Compound	Symmetry	System	Functional	Remark	Result
Y2AgGa9 intermetallic	P4/mmm	-	r2SCAN meta-GGA	-	formation energy per atom -0.30 eV per atom
Ca2Pt2Ga intermetallic	Immm	-	r2SCAN meta-GGA	-	ħω_p 4.33 eV; √⟨v_F²⟩ 6.05 ×10⁵ m/s; λ × ρ0 17.6 ×10⁻¹⁶ Ω m²; ωp,min 2.78 eV; maximum Drude plasma frequency 6.28 eV; figure of merit ρλ along the optimal transport axis 9.88 ×10⁻¹⁶ Ω m²
DyFeC2 (dysprosium iron carbide)	Amm2	-	r2SCAN meta-GGA	4f levels left out	calculated band gap 0.00 eV
In2AlAs3	I-4m2	Al and In on each other's sites, charge: 0	r2SCAN+rVV10	-	energy required to interchange two atoms on nearby lattice sites -0.09 eV
MoWC2 (molybdenum tungsten carbide)	P6_3/mmc	-	RPA@r2SCAN	-	formation energy per atom -0.07 eV per atom
Pd2AuBi intermetallic	Fm-3m	-	r2SCAN meta-GGA	-	average QTAIM charge of Pd -0.17 e; average QTAIM charge of Au -0.30 e; average QTAIM charge of Bi 0.64 e
TaPd2 on β-Ga2O3(001)	-	-	r2SCAN meta-GGA	-	interfacial energy σ 0.89 J m⁻²
TiNiSi-type MnCoSi(112) slab	-	-	r2SCAN meta-GGA	-	WF 4.61 eV
C8H10F3N3O3	P-1	-	r2SCAN+rVV10	-	B0 14 GPa
amorphous Hf53Zr47 oxynitride with 25% N	-	-	r2SCAN+rVV10	a learned potential made the glass	constant-volume specific heat (harmonic approximation, 500 K) 0.376 kJ/(kg K); constant-volume specific heat (harmonic approximation, 600 K) 0.388 kJ/(kg K)
C2/m Ni3Sn4(001) on P4/nmm BaHI(001)	-	-	r2SCAN+rVV10	-	shortest distance across the interface 2.73 Å; interface dipole (ID) 0.47 eV
V3WCr2 intermetallic	P4/mmm	-	r2SCAN meta-GGA	-	absorption cross section per unit volume of a small sphere in water from 400 to 700 nm 8.5 μm²/μm³; absorption cross section per unit volume of a small sphere in water from 700 to 1350 nm 4.9 μm²/μm³